Computed values

B20 MnSi | r2SCAN, with independent particles | imaginary refractive index k of the film at 365 nm: 1.98 | film RI at 365 nm: 2.82
AgBi3O2(PO4)2 (space group P1), Sn_Bi, site 1a: 0.18 0.59 0.07 | r2SCAN with HSE06 band edges | (+/−) thermodynamic transition level above the valence band edge: 1.45 eV | (+/−) thermodynamic transition level below the conduction band edge: 2.27 eV
Y7Au3 (space group P6_3mc) | r2SCAN | dNN(Y–Au): 2.92 angstrom
Ag2CuTaTe4 (space group P-42m), carriers: holes, per-atom: 0.1 | r2SCAN | superconducting Tc at 0.1 holes/atom (r2SCAN): 0.1 K | superconducting Tc from an anisotropic r2SCAN calculation at a hole concentration of 0.1 per atom: 0.1 K | EPC constant λ at a p-type doping level of 0.1 holes/atom (r2SCAN): 0.35 | r2SCAN logarithmically averaged phonon energy ħω_log at a doping of 0.1 holes per atom: 7.3 meV
Hf2IrZn (space group P4/mmm) | r2SCAN | volume-normalized absorption cross section of a small nanosphere in water (400–700 nm): 16 μm²/μm³ | volume-normalized absorption cross section of a small nanosphere in water (700–1350 nm): 5.8 μm²/μm³
W2IrNi (space group Pmm2), ε_[100] = +3%, uniaxial | r2SCAN | softest optical mode frequency at q = 0 (negative if unstable): 91.11 cm^-1
ScTiMn4 (space group F-43m) | PET-OMat-S (machine-learned potential) | VRH shear modulus G: 29.53 GPa | modulus of elasticity (Hill average): 83.61 GPa | single-crystal elastic constant C11: 205.5 GPa | single-crystal elastic constant C12: 145.7 GPa | single-crystal elastic constant C44: 29.27 GPa | ν_VRH: 0.416
powellite (CaMoO4), F_O | HSE06 (remark: further charges may be stable) | (+/0) thermodynamic transition level above the valence band edge: 3.46 eV | donor ionization energy (+/0): 1.60 eV